Calculated properties

Task: estimate the r²SCAN+U result for Fr₂AgFeF₆ (space group Fm3̄m, No. 225).
Answer: gap to the next-higher conduction band in the same spin channel 0.00 eV, hole effective mass m_h* 1.6 m_0, hole density-of-states effective mass 2.9 m_0, effective valence band density of states (300 K) 1.2e+20 per cm³ and energy separation to the next valence band of the same spin 0.20 eV

Q: What does r²SCAN give for NaCaGdF₆ (space group P3, No. 143)?
A: The gap to the next-higher conduction band in the same spin channel is 0.02 eV, the hole effective mass m_h* is 16 m_0, the hole density-of-states effective mass is 20 m_0, the effective valence band density of states (300 K) is 2.3e+21 per cm³ and the energy separation to the next valence band of the same spin is 0.02 eV.